First-principles data

r²SCAN predicts that Al2RhCo (Fm-3m) has a G of 102 GPa, an elastic modulus (E) of 259 GPa, a Poisson ratio (ν) of 0.27, a theoretical density of 7.19 g cm⁻³, a bulk modulus of 187 GPa and a universal anisotropy index (5G_V/GR + KV/KR − 6) of 0.51.
r2SCAN with the coupling to phonons predicts that NiPd3Si4 (P21/m) has a Sommerfeld constant γ from r2SCAN of 6.65 mJ/(mol K²).
PBEsol+U+V (each end's U and V by linear response) gives VLiSiO4 (Cmcm) an average potential vs. Li metal for complete Li removal, calculated with PBEsol+U+V of 3.85 V.
r²SCAN predicts that Mg2GeO4 (Imma) has a highest lattice vibrational frequency of 797 cm⁻¹, a highest zone-center longitudinal optical phonon frequency of 797 cm⁻¹, a mean phonon frequency of 421 cm⁻¹, a θD (from mean phonon frequency) of 807 K, a width of the widest forbidden frequency range between phonon bands of 0 cm⁻¹ and a zero-point energy correction of 78.3 meV/atom.
r2SCAN + spin-orbit coupling predicts that holes in Sr2CaMoO6 (Pmmn) has a thermopower at 600 K for a doping level of 1e+18 cm⁻³ of 749 μV K⁻¹, a thermopower at 600 K for a doping level of 1e+19 cm⁻³ of 551 μV K⁻¹, a thermopower at 600 K for a doping level of 1e+20 cm⁻³ of 354 μV K⁻¹ and a thermopower at 600 K for a doping level of 1e+21 cm⁻³ of 174 μV K⁻¹.
r2SCAN with HSE06 band edges gives F vacancy in ZnTaO3F (P-1) (remark: further charges may be stable) a (-1/+1) charge transition level above the VBM of 4.59 eV and a (-1/+1) charge transition level below the CBM of 1.38 eV.
r2SCAN + spin-orbit coupling gives conduction-band electrons in Ag6SbAsS6 (R3) a maximum PF/τ at 300 K of 10 ×10¹⁰ W/(m K² s), a maximum PF/τ at 600 K of 28 ×10¹⁰ W/(m K² s) and a maximum PF/τ at 900 K of 41 ×10¹⁰ W/(m K² s).
HSE06 predicts that TiMgNaCl6 (C2/c) has a computed band-gap energy of 2.69 eV.
r2SCAN+U gives V3Tl2RbF12 (R-3m) a ΔHf of -2.95 eV per atom.
r2SCAN+rVV10 gives W-terminated WC(0001) with an In(101) overlayer a separation work of 2.85 J/m², an interfacial work of adhesion (bounded above by 2γ of the metal) of 1.03 J/m², a wetting angle of 0 deg and an equilibrium interfacial distance d0 of 2.44 Å.
r2SCAN + spin-orbit coupling gives p-type carriers in stillwellite-type BaBPO5 a maximum PF/τ at 300 K of 8.5 ×10¹⁰ W/(m K² s), a maximum PF/τ at 600 K of 12 ×10¹⁰ W/(m K² s) and a maximum PF/τ at 900 K of 12 ×10¹⁰ W/(m K² s).
r2SCAN shifted to the HSE06 gap gives Na2Mg(SeO4)2·2H2O (P-1) a refractive index at 589 nm in a direction 14° from the a axis of 1.62, a refractive index at 589 nm at 51° to the c axis of 1.64 and a refractive index at 589 nm at 39° to the c axis of 1.66.
r²SCAN predicts that In5Pd8Ni (Amm2) (in the NiAg8In5 lattice) has a density of states within about 0.4 eV of the Fermi energy of 0.557 states/eV per atom.
r²SCAN predicts that Ni4As3SeS4 (R3) has a ρ × λ (worst axis) of 46.1 ×10⁻¹⁶ Ω m² and a current spin polarization of -4 %.
r²SCAN predicts that Mn5Cu2NdO12 (Immm) has a theoretical density of 6.24 g cm⁻³, an energy above the convex hull of competing phases of 13 meV/atom and a density of states at the Fermi level of 0.20 per eV per atom.
PBEsol predicts that ordered Ba0.5Sr1.5MgP2 (Cm) has a V/N of 27.0 Å^3/atom.
r2SCAN+rVV10 gives Sn2Na2RbBr7 (Imm2) an energy above hull (E_hull) of 49 meV/atom, an atomisation energy per atom of 3.03 eV per atom, a theoretical density of 3.92 g cm⁻³ and a formation energy with SOC of -1.318 eV per atom.
LDA predicts that AgYSe2 (P3m1) has an average electron effective mass of 0.18 m_0.
HSE06 predicts that TiFeRbS3 (Cmcm) has a computed lowest direct bandgap of 1.11 eV.
PBEsol gives ZnLuLi (P-62m) a ΔHf of -0.14 eV per atom.
r2SCAN+rVV10 gives SiTe2 (I-42d) (remark: without LO-TO splitting) a highest Γ-point phonon frequency of 380 cm⁻¹.
r²SCAN gives Ca4P2Te (I-42d) a NLO coefficient d_powder of 4.27 pm/V, a d_max for E(2ω) ∥ E(ω) of 5.84 pm/V and a Miller's rule coefficient Δ of 0.015 pm/V.
r2SCAN+rVV10 gives InTl2KBr6 (R-3) a me* in the ab plane of 4.0 m_0 and an electron m* (∥ c) of 1.1 m_0.
r2SCAN+rVV10 gives CaSr5Te6 (C2/m) an EFG tensor eigenvalue Vzz for Ca of -0.045 ×10²¹ V/m², a calcium electric field gradient (EFG) asymmetry parameter of 0.48, a magnitude of e²qQ/h at the Ca site of 0.044 MHz and a highest-frequency Ca NQR line of 0.009 MHz.
r²SCAN predicts that GaNdGe2O7 (P2_1/c) has a B0 of 146 GPa.
r2SCAN+rVV10 gives amorphous Al62La26Si12 oxynitride with 17% N (remark: a learned potential made the glass) a density (d) of 4.145 g cm⁻³, an elastic modulus (E) of 112.674 GPa, an average cation coordination of 4.980, a bond length averaged over all bonds of 2.063 Å and a formation energy per atom (E_form) of -2.998 eV per atom.
DD-r2SCANH with spin-orbit coupling gives Hg3ZnS4 (I-42m) a computed band-gap energy of 1.00 eV.
HSE06 + spin-orbit coupling predicts that p-type carriers in V2O5 (C2/m) has a thermopower at 600 K for a doping level of 1e+18 cm⁻³ of 807 μV K⁻¹, a thermopower at 600 K for a doping level of 1e+19 cm⁻³ of 609 μV K⁻¹, a thermopower at 600 K for a doping level of 1e+20 cm⁻³ of 411 μV K⁻¹ and a thermopower at 600 K for a doping level of 1e+21 cm⁻³ of 214 μV K⁻¹.
r2SCAN+U predicts that V2OF5 (P1) has a pressure derivative of the band gap of 10.6 meV/GPa, a computed volume deformation potential of the band gap aV of -0.26 eV, a computed V(∂Eg^dir/∂V) of -0.22 eV, a volume dependence of the magnetic moment, ∂ln m/∂ln V of 0.03 and a bulk modulus of 24.6 GPa.
r2SCAN+U predicts that NiZnSrF6 (P-31c) has a local magnetic moment on Ni of 1.75 μ_B and a local magnetic moment on F of 0.03 μ_B.
Boltzmann equation in r2SCAN+rVV10, with Al's mass set to 45.4 predicts that BiAl2Sb (P-4m2) (temperature: 300, mass of: Al, mass: 45.4) has an orientation-averaged phonon thermal conductivity at 300 K from the Boltzmann transport equation using r²SCAN and a modified mass for one element of 24.16 W/(m·K), a largest eigenvalue of κ_lat (r2SCAN, phonon BTE, T = 300 K, one element's mass altered) of 26.01 W/(m·K), a smallest principal component of the lattice thermal conductivity tensor at 300 K from the Boltzmann transport equation with r²SCAN and a modified mass for one element of 20.46 W/(m·K), a r2SCAN-BTE phonon thermal conductivity anisotropy factor (highest/lowest direction) at 300 K after changing the atomic mass of one element of 1.27, a κ_lat (avg., isotopically pure, 300 K, r2SCAN-BTE, mass of one element modified) of 24.26 W/(m·K) and a r²SCAN BTE mode-averaged phonon linewidth normalized by frequency at 300 K with mass substitution on one element of 0.30 %.
r2SCAN+rVV10 predicts that C13H9BCl3N (P-1) has a hole effective mass mh* at 21° to the [11−1] axis of 12 m_0, a hole effective mass mh* at 15° to the [101] axis of 22 m_0 and a hole effective mass at 14° from the normal to the bc plane of 23 m_0.